Simulation summary

ordered Zr0.25Ti0.75O2 (Cmmm); GGA-PBE; unit cell volume 269.9 Å³; number of atoms in the cell 24
Zr2WB3 (Cmcm); GGA-PBE; unit-cell volume (Z = 4) 295.7 Å³; volume per atom 12.32 Å³
MoPt6In (P4/mmm); r²SCAN; cell volume (8 atoms) 126.1 Å³
rocksalt LiH; HSE06+D3; conventional cell volume 57.04 Å³; number of formula units Z 4
CoRh3Pt2 (C2/m); r²SCAN; unit-cell volume (Z = 2) 168.0 Å³
SnSi4Ge5 (I-4m2); GGA-PBEsol; unit cell volume 450.8 Å³; number of formula units Z 2
Pb4CdSTe4 (R-3m); r²SCAN; volume of the conventional unit cell (hexagonal axes) 950.4 Å³; number of atoms in the cell 30; volume per atom 31.68 Å³
MgZnAl (F-43m); GAM; conventional cell volume (12 atoms) 236.1 Å³
Cd2Zn2SeTe3 (P3m1); PET-OMat-S (machine-learned potential); unit cell volume (8 atoms) 251.0 Å³
W2MoSi2C5 (P3m1); HSE; volume of the conventional unit cell (10 atoms) 116.9 Å³; volume per atom 11.69 Å³
SnGeSTe (R3m); PET-OMAD-S (machine-learned potential); conventional cell volume (hexagonal axes) 301.6 Å³; number of formula units Z 3; volume per atom 25.13 Å³
rocksalt KCl (Fm-3m); PET-OMAD-S (machine-learned potential); unit cell volume 243.2 Å³; number of atoms in the cell 8; volume per atom 30.40 Å³